1. Rh2Ni2Mg3In [Fmmm]: MS-PBEl unit cell volume 471.7 Å³, number of formula units Z 4
2. Ag2InGaS4 [P-3m1]: GGA-PBEsol unit cell volume 173.9 Å³, number of formula units Z 1, volume per atom 21.74 Å³
3. Zr2ZnO [Cmcm]: SevenNet-l3i5 (machine-learned potential) volume of the unit cell (16 atoms) 258.6 Å³
4. Cu4Zn2SiGeS4Te4 [Amm2]: PET-MAD-S 1.6 (machine-learned potential) unit cell volume 715.2 Å³, number of formula units Z 2, volume per atom 22.35 Å³
5. Be3Cd3SeTe5 [P3m1]: PET-MAD-S 1.6 (machine-learned potential) unit cell volume 333.2 Å³, number of formula units Z 1
6. barium zincate [C2/c]: r²SCAN unit cell volume (16 atoms) 293.9 Å³
7. La2O2ClI [P4mm]: AM05 unit-cell volume 138.0 Å³, number of formula units Z 1, volume per atom 23.00 Å³
8. iron distannide [Fmmm]: SevenNet-l3i5 (machine-learned potential) unit cell volume (24 atoms) 459.6 Å³, volume per atom 19.15 Å³
9. Ti3MoIr2 [P-3m1]: MACE-MPA-0 (machine-learned potential) unit cell volume (Z = 2) 180.5 Å³
10. beta-manganese sulfide [F-43m]: LDA volume of the unit cell (8 atoms) 115.4 Å³, volume per atom 14.42 Å³
11. Ag8SnSe6 [Pmn21]: PBE+D3 (remark: it relaxed far from the starting structure) cell volume (Z = 2) 668.7 Å³, volume per atom 22.29 Å³
12. AlGa2N3 [Cc]: PET-OMat-S (machine-learned potential) unit cell volume 272.9 Å³, number of atoms in the cell 24, volume per atom 11.37 Å³
13. In5AgCu [I4mm]: MACE-MPA-0 (machine-learned potential) unit cell volume (14 atoms) 320.4 Å³
14. BaNb4O6 [P4/mmm]: r²SCAN volume of the unit cell (Z = 1) 144.4 Å³
15. C4H11N9O8 [P-1]: r2SCAN+rVV10 cell volume V 587.5 Å³, number of atoms in the cell 64, volume per atom 9.180 Å³
16. Fe5MnO8 [F-43m]: SevenNet-l3i5 (machine-learned potential) unit cell volume (56 atoms) 645.2 Å³
17. CsTa8Te12 [P-1]: r2SCAN+rVV10 volume of the unit cell (21 atoms) 681.5 Å³
18. LaZn3 [R-3m]: r²SCAN unit cell volume (hexagonal axes, 36 atoms) 699.1 Å³, volume per atom 19.42 Å³
19. SrCaHf2O6 [P21/m]: r²SCAN unit cell volume 264.0 Å³, number of atoms in the cell 20
20. In2GaAlO6 [Cm]: LDA unit cell volume 226.2 Å³, number of formula units Z 2
21. Sn3Te4 [R-3m]: r2SCAN+rVV10 cell volume V (hexagonal axes, Z = 3) 670.5 Å³
22. Zn2SSe [P3m1]: GGA-PBEsol cell volume 249.5 Å³, number of atoms in the cell 12
23. FeRhAl2 [Fm-3m]: r²SCAN unit cell volume 198.3 Å³, number of atoms in the cell 16
24. PbB2ZrO6 [R-3]: LAK volume of the unit cell (hexagonal axes) 378.8 Å³, number of atoms in the cell 30, volume per atom 12.62 Å³
25. AlBPN [R3m]: r2SCAN+rVV10 conventional cell volume (hexagonal axes, 12 atoms) 137.4 Å³
26. BiFeO3 [P4mm]: rev-vdW-DF2 unit cell volume (Z = 1) 65.53 Å³
27. TiWTc [Cmcm]: r²SCAN conventional cell volume (12 atoms) 182.9 Å³
28. nickel trialuminide [R-3m]: SevenNet-0 (machine-learned potential) unit-cell volume (hexagonal axes) 173.7 Å³, number of formula units Z 3
29. LaMoBO6 [P2_1]: r²SCAN cell volume V 694.4 Å³, number of atoms in the cell 54
30. Zr2Sn [P4/nmm]: PET-MAD-S 1.6 (machine-learned potential) unit cell volume 139.2 Å³, number of atoms in the cell 6
31. hafnium disilicide [I4/mmm]: MACE-MPA-0 (machine-learned potential) conventional cell volume (Z = 2) 96.47 Å³
32. ZnAl2TaS6 [P1]: r2SCAN+rVV10 conventional cell volume 1470 Å³, number of formula units Z 8, volume per atom 18.37 Å³